{"formula": "Ta₅VC₆", "sg": "P3̄m1, trigonal", "xc": "PET-OMat-S (machine-learned potential)", "unit cell volume [Å³]": 130.6, "number of formula units Z": 1}